Task: estimate the PET-OMAD-S (machine-learned potential) result for AuPdPtHf (I-4m2).
Answer: conventional cell volume (Z = 2) 130.0 Å³